Task: estimate the r2SCAN meta-GGA result for Sc2IrPt3Si4 in P-4m2.
Answer: electronic density of states N(EF) with SO coupling 0.39 per eV per atom and E_coh with spin-orbit coupling 5.88 eV/atom